When CoPtSi4 [R-3m] is calculated with r²SCAN, the unit cell volume (hexagonal axes) is 509.6 Å³, the number of formula units Z is 6 and the volume per atom is 14.16 Å³.

When NaBiTeS [F-43m] is calculated with r2SCAN+rVV10, the unit cell volume is 1753 Å³, the number of formula units Z is 16 and the volume per atom is 27.39 Å³.

When CdAgCuSiSe2Te2 [P1] is calculated with r²SCAN, the unit cell volume is 213.6 Å³ and the number of formula units Z is 1.

When Al2NP [R-3m] is calculated with GGA-PBEsol, the unit cell volume (hexagonal axes) is 141.8 Å³ and the number of atoms in the cell is 12.

We ran GGA-PBE on AuFeSeI [I2_12_12_1] and found that its unit cell volume (16 atoms) is 459.5 Å³.

When Mg31TlGe16 [I-43m] is calculated with r²SCAN, the volume of the conventional unit cell (96 atoms) is 2084 Å³ and the volume per atom is 21.71 Å³.

When TaNbSi2C4 [P3m1] is calculated with HSE, the unit cell volume is 97.85 Å³, the number of atoms in the cell is 8 and the volume per atom is 12.23 Å³.

When Pb4Ni3Pt2 [P3m1] is calculated with SevenNet-0 (machine-learned potential), the cell volume V (9 atoms) is 177.9 Å³.